According to DFT-PBEsol, ordered Ga0.25Al0.75P (space group Pmm2) (under -0.75% of biaxial strain in the (100) plane ({110} on the underlying cubic axes)) has a strong optical absorption onset E_onset at 10 μm⁻¹ of 3.052 eV, a reflectance R at λ = 589 nm of 30.50 %, a refractive index at 589 nm of 3.467, an Im(ñ) at 589 nm of 0.010, a refractive index at 193 nm of 0.967 and an Im(ñ) at 193 nm of 2.614.

According to DFT-HSE06, Ba2ScBiPb2O9 (space group Cmmm) has a strong optical absorption onset E_onset at 10 μm⁻¹ of 3.224 eV, a reflectance R at λ = 589 nm of 18.55 %, a refractive index at 589 nm of 2.513, an Im(ñ) at 589 nm of 0.001, a refractive index at 193 nm of 1.901 and an Im(ñ) at 193 nm of 1.228.

At the HSE06+D3(BJ) level, VSe2H (space group R3m) shows a strong optical absorption onset E_onset at 10 μm⁻¹ of 2.396 eV, a reflectance R at λ = 589 nm of 40.61 %, a refractive index at 589 nm of 4.514, an Im(ñ) at 589 nm of 0.005, a refractive index at 193 nm of 0.983 and an Im(ñ) at 193 nm of 2.363.

According to mBJ, SnGe3Se3Te (space group Amm2) (-1% biaxial strain in the (100) plane) has a strong optical absorption onset E_onset at 10 μm⁻¹ of 1.003 eV, a reflectance R at λ = 589 nm of 65.51 %, a refractive index at 589 nm of 5.150, an Im(ñ) at 589 nm of 4.681, a refractive index at 193 nm of 1.296 and an Im(ñ) at 193 nm of 1.857.